Simulation summary

Zn4KP3 [R-3m, No. 166]
functional: PET-OMat-S (machine-learned potential)
E_form: -0.3 eV atom⁻¹

benitoite-type BaTiSi3O9(11-20)/orthorhombic SiS2(100) interface
functional: r²SCAN+rVV10
separation work: 0.34 J/m^2
smallest cross-interface atomic separation: 2.94 Å
interface dipole: 1.15 eV

Ni4BP [P4/mmm]
functional: SevenNet-l3i5 (machine-learned potential)
second-order elastic constant C44: 43.78 GPa
Poisson's ratio (Voigt–Reuss–Hill average): 0.355
longitudinal sound speed in the polycrystalline material: 6.132 km s⁻¹
transverse acoustic velocity vT in polycrystalline form: 2.903 km s⁻¹
Debye characteristic temperature from elastic data: 443.2 K

Pnma Ni2Ge(001) on I4/mmm Ca4P2O(110)
functional: r²SCAN+rVV10
remark: this method failed a lab check: work of separation
separation work: 1.75 J/m^2

AgLaRb2I6 [P-3m1, No. 164], on the lattice of Cs2LaAgI6
functional: hybrid DFT (HSE06)
calculated minimum vertical band gap: 3.634 eV

PbZrSr2O6 [Pmna, No. 53]
functional: hybrid DFT (HSE06)
calculated bandgap energy: 2.2 eV

Rh2Ir3 [I4/mmm, No. 139], (110)-oriented surface, 3.8 Å film
functional: hybrid DFT (HSE06)
density of states within about 0.2 eV of the Fermi energy: 1.161 states/eV per atom

Cs3SrCd2Cl9 [P-3m1]
functional: r²SCAN + SOC
valence-band spin splitting: 0.00 meV
k-linear spin-splitting coefficient of the valence band: 0.00 eV Å
spin-orbit-induced spin splitting in the conduction band: 0.00 meV
spin-splitting parameter α of the conduction band: 0.00 eV Å

HfMoAs [P-62m]
functional: DFT (r2SCAN)
a-axis resistivity at 300 K: 110 μΩ·cm
ρ (I ∥ c) at 300 K: 35 μΩ·cm

Cr3SeBr7 [P3m1, No. 156]
functional: r²SCAN+U+rVV10
Cr magnetic moment: 2.97 Bohr magnetons
Se magnetic moment: -0.24 Bohr magnetons

Ga3RhNb2 [P6_3/mmc, No. 194]
functional: DFT (r2SCAN)
interband ε2 at 3 eV: 16
interband ε2 at 5 eV: 14

NiRhTa4 [I422, No. 97]
functional: DFT (r2SCAN)
remark: without LO-TO splitting
highest-frequency Γ mode without LO–TO splitting: 342 cm-1